Calculated properties

Br₉Cs₃Tl₂ (P3̄m1) by r2SCAN+rVV10 → Cs 5p orbital occupancy per atom 6.0, normalized first moment of the occupied Cs 5p projected density of states about the VBM -6.44 eV, Tl 6s orbital occupancy per atom 1.2, normalized first moment of the occupied Tl 6s projected density of states about the VBM -5.62 eV, Tl 6p orbital occupancy per atom 1.4, Br 4p orbital occupancy per atom 5.4